Crystal & Space group & Case & Functional & Remark & Result \\
\hline
Nb3Mo3Ge2Si & P-62m & - & DFT-HSE06 & - & electronic DOS in a window of about ±0.2 eV centered on the Fermi energy 0.255 states/eV per atom \\
rhombohedral CaAgSI & R$\bar{3}$m & - & HSE06+D3 & without LO-TO splitting & highest Γ-point phonon frequency 290 cm^-1 \\
Bi3AsTe3 & P21/m & - & r2SCAN with spin–orbit coupling & The undoped crystal's own electrons and holes change the coefficient by 10 μV/K or more up to 10²⁰ per cm³ at 300 K, up to 10²¹ at 600 K and up to 10²¹ at 900 K, and the second set's often at heavier doping and lower temperature too. Those values, of which some even have their sign reversed, hang on the overlap, and on giving electrons and holes the same relaxation time. r2SCAN can close a real gap. HSE06 gives these bands no gap & lowest principal conductivity over scattering time at room temperature without doping 6.4 ×10¹⁸ per Ω m s; lowest principal conductivity over scattering time at 600 K without doping 13 ×10¹⁸ per Ω m s; lowest principal conductivity over scattering time at 900 K without doping 22 ×10¹⁸ per Ω m s \\
rhombohedral LaLuO$_{3}$ & R$\bar{3}$ & - & DFT-r2SCAN & - & mass per unit volume 7.752 g/cm^3; average nearest-neighbor distance 2.236 Å; lattice parameter along the a axis 5.886 Å; unit-cell edge length c 15.50 Å; ⟨d$_{NN}$⟩ (Lu site, 6-fold coordination) 2.246 Å \\
tetragonal CaCoRhGe$_{2}$ & I$\bar{4}$m2 & - & DFT-r2SCAN & - & V$_{zz}$ at the Ca nucleus -1.76 ×10²¹ V/m²; EFG asymmetry parameter η at the Ca site 0.00; magnitude of e²qQ/h at the Ca site 1.74 MHz; highest-frequency Ca NQR line 0.372 MHz; V$_{zz}$ at the Co nucleus -2.35 ×10²¹ V/m²; EFG asymmetry parameter η at the Co site 0.08 \\
orthorhombic KLiZnP$_{2}$O$_{7}$ & Pmc2$_{1}$ & - & r2SCAN shifted to the HSE06 gap & - & long-wavelength refractive index 1.55; electronic contribution to the dielectric constant 2.41; real part of the complex refractive index at 589 nm 1.56; long-wavelength Δn 0.008; birefringence value (Δn) at λ = 589 nm 0.008; ν$_{d}$ 77 \\
rhombohedral Tl$_{2}$O(0001)/rhombohedral NaErS$_{2}$(0001) heterostructure & - & - & r2SCAN+rVV10 with HSE06 band edges & 4f levels left out & valence-band edge of Tl$_{2}$O above that of NaErS$_{2}$ -0.724 eV; conduction-band edge of Tl$_{2}$O above that of NaErS$_{2}$ -2.90 eV \\
monoclinic Tb$_{3}$ONSe$_{2}$ & C2/m & N vacancy & DFT-HSE06 & further charges may be stable; 4f levels left out & triple donor level (3+/2+) above E$_{v}$ 1.13 eV; triple donor level (3+/2+) below E$_{c}$ 1.80 eV; double donor level (2+/+) above E$_{v}$ 1.80 eV; double donor level (2+/+) below E$_{c}$ 1.14 eV \\
monoclinic BiS$_{2}$ & C2/m & (001) surface, top layer S, then Bi, S and S, from the bulk band edges & r2SCAN+rVV10 & - & E$_{vac}$ − E$_{CBM}$ 3.94 eV \\
CaLa2Rh4As3 & P-4m2 & - & DFT-r2SCAN & - & ρλ figure of merit along the worst transport axis 49.6 ×10⁻¹⁶ Ω m² \\
monoclinic U$_{2}$S$_{3}$I$_{2}$ & C2/m & - & r2SCAN+rVV10 & - & formation enthalpy -1.46 eV/atom \\
Pd3As2 & Ibam & - & DFT-r2SCAN & - & g(E$_{F}$) 0.38 per eV per atom \\
YMn2CP & No. 63 & - & DFT-r2SCAN & - & ε″ (interband, 0.5 eV) 16; ε″ (interband, 0.75 eV) 39; ε″ (interband, 1 eV) 37; ε″ (interband, 1.25 eV) 28; ε″ (interband, 1.5 eV) 22; ε″ (interband, 2 eV) 17 \\
orthorhombic ordered Pd$_{3}$Ga$_{0.5}$Al$_{0.5}$ & Cmmm & - & DFT-r2SCAN & - & cell volume per atom 14.7 Å3/atom \\
Ca2NbWN5 & Cmc21 & - & DFT-r2SCAN & - & V$_{zz}$ at the Nb nucleus 8.43 ×10²¹ V/m²; EFG asymmetry parameter η at the Nb site 0.21; magnitude of e²qQ/h at the Nb site 65.2 MHz; highest-frequency Nb NQR line 10.8 MHz; V$_{zz}$ at the W nucleus 24.1 ×10²¹ V/m²; EFG asymmetry parameter η at the W site 0.41 \\
NbRuIrCo & Pmmm & +0.8% biaxial strain in the (001) plane & DFT-r2SCAN & - & lowest optical phonon frequency at Γ (imaginary shown as negative) 139.1 cm^-1 \\
cubic La$_{12}$Co$_{6}$Sn & Im$\bar{3}$ & - & DFT-r2SCAN & - & number of electrons outside the atoms per formula unit 0.61 \\
orthorhombic CdBeSe$_{2}$ & Pmc2$_{1}$ & - & DFT-r2SCAN & - & refractive index for light polarized along the a axis 2.417; n$_{b}$ 2.496; refractive index n$_{c}$ (E ∥ c) 2.483 \\
trigonal Na$_{2}$SrSe$_{2}$ & P$\bar{3}$m1 & biaxially strained by +1% in the (11$\bar{2}$0) plane & DFT-HSE06 & - & electron band mass 0.24 mₑ \\
monoclinic Cu$_{2}$HgSiSe$_{3}$S & Cm & - & DFT-r2SCAN & - & F$_{vib}$(50 K) 31 meV per atom; F$_{vib}$(100 K) 25 meV per atom; F$_{vib}$(298 K) -31 meV per atom; F$_{vib}$(600 K) -175 meV per atom; F$_{vib}$(1000 K) -426 meV per atom \\
monoclinic La$_{2}$SnF$_{8}$ & C2/m & - & DFT-r2SCAN & - & b-axis electron effective mass 2.8 mₑ; electron effective mass m$_{e}$* at 4° to [10$\bar{1}$] 3.5 mₑ; electron effective mass at 22° from the normal to the ab plane 8.8 mₑ \\
cubic Mn$_{8}$Ni$_{6}$ZnGaSb$_{8}$ & F$\bar{4}$3m & - & DFT-r2SCAN & - & modulus of rigidity 48 GPa; Young modulus 124 GPa \\
triclinic C$_{12}$H$_{8}$F$_{2}$OS & P$\bar{1}$ & - & DFT-HSE06 & - & theoretical smallest valence-to-conduction band separation at the same k-point 3.86 eV; theoretical band gap including spin-orbit coupling 3.77 eV \\
scheelite LuVO$_{4}$ & - & Lu self-interstitial, at the chemical potential limit most favorable to the defect & r2SCAN with HSE06 band edges & - & energy of formation for net charge +3 with the electron chemical potential at the VBM -3.54 eV; energy of formation for net charge +1 with the electron chemical potential at the VBM 1.92 eV; energy of formation for net charge 0 with the electron chemical potential at the VBM 5.21 eV \\
tetragonal BiSbOS$_{2}$ & P4/nmm & biaxially strained by +3% in the (001) plane & HISS+SOC & - & theoretical band gap E$_{g}$ 0.68 eV \\
tetragonal PbIn$_{2}$F$_{4}$ & I4/mmm & - & r2SCAN+rVV10 shifted to the HSE06 gap & - & theoretical absorption onset relative to the band gap 1.38 eV; direct optical absorption onset E$_{onset}$ at 10 μm⁻¹ 2.71 eV; direct absorption coefficient at 589 nm 0.00 per μm; ideal solar cell efficiency for a 0.5 μm thick absorber with direct absorption only 4.1 % \\
orthorhombic CaMgSn & Pnma & - & DFT-r2SCAN & - & formation enthalpy -0.65 eV/atom \\
tetragonal Hf$_{2}$PdH$_{2}$ & I4/mmm & - & DFT-HSE06 & - & formation enthalpy -0.59 eV/atom \\
SrLaIn & P63/mmc & - & DFT-r2SCAN & - & reflectivity for light of wavelength 450 nm 48 %; reflectivity for light of wavelength 550 nm 54 %; reflectivity for light of wavelength 633 nm 59 %; reflectivity for light of wavelength 650 nm 58 % \\
tetragonal V$_{2}$NiAu & P4/mmm & - & DFT-r2SCAN & - & logarithmic volume derivative of the magnetic moment 3.17; bulk modulus 165 GPa \\
VRhPd & Cmcm & - & DFT-r2SCAN & metallic, and in good metals electrons carry most of the heat & Pugh's ratio B/G 2.82; longitudinal speed of sound 5.57 km s⁻¹; v$_{t}$ 2.73 km s⁻¹; average acoustic velocity 3.07 km s⁻¹; Debye characteristic temperature 380 K; κ$_{min}$ 1.1 W/(m K) \\
orthorhombic Fe$_{6}$SiB$_{2}$ & Immm & - & DFT-r2SCAN & - & g(E$_{F}$) 0.62 per eV per atom \\